DFT results

Within r2SCAN, monoclinic Al2O4Sr (temperature: 600) is found to have a lattice contribution to the c-axis thermal conductivity at 600 K from Boltzmann transport theory at the r2SCAN level of 1.92 W m⁻¹ K⁻¹.